Simulation summary

We ran r2SCAN + spin-orbit coupling on electron carriers in Ge4 S1 Se3 (P-1, no. 2) (remark: The undoped crystal's own electrons and holes change the coefficient by 10 μV/K or more up to 10¹⁸ per cm³ at 900 K, and the second set's often at heavier doping and lower temperature too. Those values hang on the gap, and on giving electrons and holes the same relaxation time. r2SCAN usually makes a gap too narrow. HSE06 gives these bands a gap of 1.43 eV) and found that its max. power factor/τ (T = 300 K) is 25 ×10¹⁰ W/(m K² s), its max. power factor/τ (T = 600 K) is 58 ×10¹⁰ W/(m K² s) and its max. power factor/τ (T = 900 K) is 84 ×10¹⁰ W/(m K² s). We ran r2SCAN + spin-orbit coupling on p-type transport in Br3 H3 N1 Sc1 (P-1, no. 2) and found that its max. power factor/τ (T = 300 K) is 6.7 ×10¹⁰ W/(m K² s), its max. power factor/τ (T = 600 K) is 11 ×10¹⁰ W/(m K² s) and its max. power factor/τ (T = 900 K) is 14 ×10¹⁰ W/(m K² s). We ran r2SCAN + spin-orbit coupling on electron carriers in B1 Bi1 S4 Sn1 (P21, no. 4) and found that its max. power factor/τ (T = 300 K) is 17 ×10¹⁰ W/(m K² s), its max. power factor/τ (T = 600 K) is 31 ×10¹⁰ W/(m K² s) and its max. power factor/τ (T = 900 K) is 37 ×10¹⁰ W/(m K² s). We ran HSE06 + spin-orbit coupling on electron carriers in niobium phosphide (NbP) (I41md, no. 109) and found that its max. power factor/τ (T = 300 K) is 22 ×10¹⁰ W/(m K² s), its max. power factor/τ (T = 600 K) is 61 ×10¹⁰ W/(m K² s) and its max. power factor/τ (T = 900 K) is 85 ×10¹⁰ W/(m K² s). When p-type transport in chalcopyrite silver gallium selenide (I-42d, no. 122) is calculated with HSE06 + spin-orbit coupling, the max. power factor/τ (T = 300 K) is 8.9 ×10¹⁰ W/(m K² s), the max. power factor/τ (T = 600 K) is 27 ×10¹⁰ W/(m K² s) and the max. power factor/τ (T = 900 K) is 44 ×10¹⁰ W/(m K² s). When p-type transport in strontium germanate (SrGeO3) (P-1, no. 2) is calculated with r2SCAN + spin-orbit coupling (remark: The holes are so heavy that they may hop rather than move in bands, which the calculation assumes), the max. power factor/τ (T = 300 K) is 6.2 ×10¹⁰ W/(m K² s), the max. power factor/τ (T = 600 K) is 5.2 ×10¹⁰ W/(m K² s) and the max. power factor/τ (T = 900 K) is 4.8 ×10¹⁰ W/(m K² s). When electron carriers in Al1 In1 Te2 (I4/mcm, no. 140) is calculated with r2SCAN + spin-orbit coupling (remark: The undoped crystal's own electrons and holes change the coefficient by 10 μV/K or more up to 10¹⁹ per cm³ at 300 K, up to 10¹⁹ at 600 K and up to 10²⁰ at 900 K, and the second set's often at heavier doping and lower temperature too. Those values, of which some even have their sign reversed, hang on the gap, and on giving electrons and holes the same relaxation time. r2SCAN usually makes a gap too narrow. HSE06 gives these bands a gap of 0.18 eV), the max. power factor/τ (T = 300 K) is 3.7 ×10¹⁰ W/(m K² s), the max. power factor/τ (T = 600 K) is 12 ×10¹⁰ W/(m K² s) and the max. power factor/τ (T = 900 K) is 22 ×10¹⁰ W/(m K² s). We ran HSE06 + spin-orbit coupling on electron carriers in B1 S3 Y1 (P21/c, no. 14) and found that its max. power factor/τ (T = 300 K) is 11 ×10¹⁰ W/(m K² s), its max. power factor/τ (T = 600 K) is 23 ×10¹⁰ W/(m K² s) and its max. power factor/τ (T = 900 K) is 28 ×10¹⁰ W/(m K² s). When p-type transport in As4 K1 N3 O6 (P6/mmm, no. 191) is calculated with r2SCAN + spin-orbit coupling, the max. power factor/τ (T = 300 K) is 15 ×10¹⁰ W/(m K² s), the max. power factor/τ (T = 600 K) is 19 ×10¹⁰ W/(m K² s) and the max. power factor/τ (T = 900 K) is 20 ×10¹⁰ W/(m K² s). When electron carriers in calcium nitride (Ca3N2) (C2/m, no. 12) is calculated with HSE06 + spin-orbit coupling, the max. power factor/τ (T = 300 K) is 2.2 ×10¹⁰ W/(m K² s). We ran r2SCAN + spin-orbit coupling on holes in GaAl3Sb4 (P-43m) (remark: The undoped crystal's own electrons and holes change the coefficient by 10 μV/K or more up to 10¹⁸ per cm³ at 900 K, and the second set's often at heavier doping and lower temperature too. Those values hang on the gap, and on giving electrons and holes the same relaxation time. r2SCAN usually makes a gap too narrow. HSE06 gives these bands a gap of 0.90 eV) and found that its max. power factor/τ (T = 300 K) is 5.2 ×10¹⁰ W/(m K² s), its max. power factor/τ (T = 600 K) is 16 ×10¹⁰ W/(m K² s) and its max. power factor/τ (T = 900 K) is 36 ×10¹⁰ W/(m K² s). When p-type transport in Al1 N2 Sc1 (Pmc21, no. 26) is calculated with r2SCAN + spin-orbit coupling, the max. power factor/τ (T = 300 K) is 12 ×10¹⁰ W/(m K² s), the max. power factor/τ (T = 600 K) is 28 ×10¹⁰ W/(m K² s) and the max. power factor/τ (T = 900 K) is 40 ×10¹⁰ W/(m K² s). When electron carriers in Al2 Ca1 N6 Si2 Sr1 (P1, no. 1) is calculated with HSE06 + spin-orbit coupling, the max. power factor/τ (T = 300 K) is 8.3 ×10¹⁰ W/(m K² s), the max. power factor/τ (T = 600 K) is 27 ×10¹⁰ W/(m K² s) and the max. power factor/τ (T = 900 K) is 48 ×10¹⁰ W/(m K² s). When p-type transport in Ca2 O8 Ti3 (C2/m, no. 12) is calculated with HSE06 + spin-orbit coupling, the max. power factor/τ (T = 300 K) is 23 ×10¹⁰ W/(m K² s), the max. power factor/τ (T = 600 K) is 34 ×10¹⁰ W/(m K² s) and the max. power factor/τ (T = 900 K) is 36 ×10¹⁰ W/(m K² s). We ran r2SCAN + spin-orbit coupling on p-type transport in S1 Se2 Zr1 (P21/m, no. 11) (remark: The undoped crystal's own electrons and holes change the coefficient by 10 μV/K or more up to 10¹⁸ per cm³ at 600 K and up to 10¹⁹ at 900 K, and the second set's often at heavier doping and lower temperature too. Those values, of which some even have their sign reversed, hang on the gap, and on giving electrons and holes the same relaxation time. r2SCAN usually makes a gap too narrow. HSE06 gives these bands a gap of 1.25 eV) and found that its max. power factor/τ (T = 300 K) is 14 ×10¹⁰ W/(m K² s), its max. power factor/τ (T = 600 K) is 36 ×10¹⁰ W/(m K² s) and its max. power factor/τ (T = 900 K) is 55 ×10¹⁰ W/(m K² s). When electrons in Rb2O2 (Immm) is calculated with HSE06 + spin-orbit coupling, the max. power factor/τ (T = 300 K) is 7.3 ×10¹⁰ W/(m K² s), the max. power factor/τ (T = 600 K) is 18 ×10¹⁰ W/(m K² s) and the max. power factor/τ (T = 900 K) is 29 ×10¹⁰ W/(m K² s). When p-type transport in cesium bromate (CsBrO3) (R3m, no. 160) is calculated with HSE06 + spin-orbit coupling, the max. power factor/τ (T = 300 K) is 5.8 ×10¹⁰ W/(m K² s), the max. power factor/τ (T = 600 K) is 16 ×10¹⁰ W/(m K² s) and the max. power factor/τ (T = 900 K) is 23 ×10¹⁰ W/(m K² s). When p-type transport in Al1 Ba2 Li1 S4 (P21/m, no. 11) is calculated with r2SCAN + spin-orbit coupling, the max. power factor/τ (T = 300 K) is 10 ×10¹⁰ W/(m K² s), the max. power factor/τ (T = 600 K) is 20 ×10¹⁰ W/(m K² s) and the max. power factor/τ (T = 900 K) is 29 ×10¹⁰ W/(m K² s). We ran HSE06 + spin-orbit coupling on electron carriers in germanium monoxide (GeO) (Pmn21, no. 31) and found that its max. power factor/τ (T = 300 K) is 13 ×10¹⁰ W/(m K² s), its max. power factor/τ (T = 600 K) is 33 ×10¹⁰ W/(m K² s) and its max. power factor/τ (T = 900 K) is 58 ×10¹⁰ W/(m K² s). We ran r2SCAN + spin-orbit coupling on electron carriers in Se5 Te1 (C2, no. 5) (remark: The undoped crystal's own electrons and holes change the coefficient by 10 μV/K or more up to 10¹⁸ per cm³ at 900 K, and the second set's often at heavier doping and lower temperature too. Those values hang on the gap, and on giving electrons and holes the same relaxation time. r2SCAN usually makes a gap too narrow. HSE06 gives these bands a gap of 1.30 eV) and found that its max. power factor/τ (T = 300 K) is 8.6 ×10¹⁰ W/(m K² s), its max. power factor/τ (T = 600 K) is 30 ×10¹⁰ W/(m K² s) and its max. power factor/τ (T = 900 K) is 53 ×10¹⁰ W/(m K² s). We ran r2SCAN + spin-orbit coupling on electron carriers in Mo3 S8 W1 (P-6m2, no. 187) (remark: The undoped crystal's own electrons and holes change the coefficient by 10 μV/K or more up to 10¹⁸ per cm³ at 900 K, and the second set's often at heavier doping and lower temperature too. Those values hang on the gap, and on giving electrons and holes the same relaxation time. r2SCAN usually makes a gap too narrow) and found that its max. power factor/τ (T = 300 K) is 27 ×10¹⁰ W/(m K² s), its max. power factor/τ (T = 600 K) is 56 ×10¹⁰ W/(m K² s) and its max. power factor/τ (T = 900 K) is 80 ×10¹⁰ W/(m K² s). When electron carriers in chalcopyrite GaAlN2 is calculated with r2SCAN + spin-orbit coupling, the max. power factor/τ (T = 300 K) is 2.1 ×10¹⁰ W/(m K² s), the max. power factor/τ (T = 600 K) is 9.5 ×10¹⁰ W/(m K² s) and the max. power factor/τ (T = 900 K) is 23 ×10¹⁰ W/(m K² s). We ran r2SCAN + spin-orbit coupling on electron carriers in C1 Ho1 Rh3 (Pm-3m, no. 221) (remark: The undoped crystal's own electrons and holes change the coefficient by 10 μV/K or more up to 10²¹ per cm³ at 300 K, up to 10²¹ at 600 K and up to 10²¹ at 900 K, and the second set's often at heavier doping and lower temperature too. Those values hang on the overlap, and on giving electrons and holes the same relaxation time. r2SCAN can close a real gap. In the DFT code and without spin-orbit coupling, HSE06 gives these bands no gap) and found that its max. power factor/τ (T = 300 K) is 1.3 ×10¹⁰ W/(m K² s), its max. power factor/τ (T = 600 K) is 4.8 ×10¹⁰ W/(m K² s) and its max. power factor/τ (T = 900 K) is 7.7 ×10¹⁰ W/(m K² s). When p-type transport in platinum disulfide (PtS2) (R-3m, no. 166) is calculated with HSE06 + spin-orbit coupling, the max. power factor/τ (T = 300 K) is 18 ×10¹⁰ W/(m K² s), the max. power factor/τ (T = 600 K) is 31 ×10¹⁰ W/(m K² s) and the max. power factor/τ (T = 900 K) is 43 ×10¹⁰ W/(m K² s).